Laboratory data

Measurements on O (solid) yield a heat of fusion of 0.0023 eV/atom.

By experiment, one obtains for F (β) a heat of fusion of 0.0026 eV/atom.